AlCu2Y3 (P4/mmm, #123) was studied in DFT-r2SCAN, where its unit cell volume equals 130.2 Å³ and its number of atoms in the cell equals 6.
TaCsF6 (R-3, #148) was studied in DFT-r2SCAN, where its cell volume (hexagonal axes) equals 435.4 Å³, its number of formula units Z equals 3 and its volume per atom equals 18.14 Å³.
NbScO4 (P-4m2, #115) was studied in DFT-PBEsol, where its cell volume equals 62.44 Å³ and its number of atoms in the cell equals 6.
La8P4SeS2 (C2/m) was studied in BEEF-vdW, where its conventional cell volume equals 865.3 Å³ and its number of formula units Z equals 2.